DFT results

A Mg self-interstitial in rutile magnesium difluoride (at the allowed chemical potentials that minimize its formation energy) was studied in r2SCAN with HSE06 band edges (remark: further charges may be stable), where its formation energy (EF = Eg/2) equals -1.28 eV. CdZn₃Hg₂S₅Se (Cm) (ε_biax = +1.2% in the (001) plane) was studied in r2SCANh+SOC, where its volume equals 23.1 Å³ per atom. Zr₂NiGeSi (C2/m) was studied in HSE06, where its E_f equals -0.97 eV atom⁻¹. Within r2SCAN, Hf2RuAl3 (R-3m) is found to have a N(EF) with SOC of 0.74 per eV per atom and a spin-orbit-corrected cohesive energy E_coh of 5.46 eV atom⁻¹. YPd₅Se (P4/mmm) (uniaxial strain ε = +3% along [001]) was studied in v2-sregTM, where its R(589 nm) equals 53.83 %, its refractive index at 589 nm equals 3.146, its imaginary refractive index (589 nm) equals 3.172, its refractive index at 193 nm equals 1.313 and its imaginary refractive index (193 nm) equals 1.703. the cadmium(0001)–tungsten dioxide (111) interface was studied in r2SCAN+rVV10, where its interfacial cleavage energy equals 1.10 J m-2, its work of adhesion (capped at twice the metal surface energy) equals 0.92 J m-2, its wetting angle equals 0 degrees and its film–substrate separation equals 2.40 angstrom. cubanite (CuFe₂S₃) was studied in r2SCAN, where its TN equals 1040 K, its mean-field estimate of the ordering temperature equals 1440 K, its Curie–Weiss temperature equals -766 K, its magnon band width equals 234 meV and its speed of the fastest magnons equals 60 km/s. BaSr2S3 (P-3m1) (at 600 K) was studied in r2SCAN+rVV10, where its lattice contribution to the thermal conductivity equals 2.8 W m⁻¹ K⁻¹, its κL (isotopically pure) equals 2.8 W m⁻¹ K⁻¹, its lattice thermal conductivity including grain-boundary scattering (100 nm grains) equals 2.0 W m⁻¹ K⁻¹, its lattice heat diffusivity equals 2.0 mm²/s, its ρc_v equals 1.41 MJ/(m³ K) and its heat-capacity-weighted anharmonic phonon linewidth as a percentage of frequency equals 3.3. Within r2SCAN, Mn₂Rh₃Ge (Cmmm) is found to have a magnetic moment of 1.57 μ_B/atom. CoGa₂Se₄ (P3̄m1) was studied in r2SCAN+rVV10, where its real part of the dielectric function at 633 nm equals 9.6 and its imaginary permittivity ε″ at 633 nm equals 3.1. Li₆Co₅(P₂O₇)₄ (P1̄) was studied in r2SCAN+U, where its calculated Eg equals 3.65 eV. Within r2SCAN, Sc3Zr3RuTe2 (P-62m) is found to have an E_f of -0.69 eV atom⁻¹.